- Ti2V3P5 (Cmcm, no. 63): r²SCAN+rVV10 DOS at E_F 0.48 per eV per atom